Computed values

1. NaSm(SeO3)(SeO4) (P2_1/c): r2SCAN meta-GGA distance to the next valence band 0.06 eV
2. Ra(IO3)2 (C2/c): r2SCAN meta-GGA distance to the next valence band 0.02 eV
3. orthorhombic antiperovskite Ca3GeO (Pnma): r2SCAN meta-GGA distance to the next valence band 0.00 eV
4. LiBaAgGeS4 (I-4): r2SCAN meta-GGA distance to the next valence band 1.05 eV
5. ScInF6 (R-3): r2SCAN meta-GGA distance to the next valence band 0.00 eV
6. C12H9ClN2S (P-1): r²SCAN+rVV10 distance to the next valence band 0.23 eV
7. C5H3N3O2 (P2_1/c): r²SCAN+rVV10 distance to the next valence band 0.14 eV
8. antiferroelectric Pb2MgWO6: r2SCAN meta-GGA distance to the next valence band 0.24 eV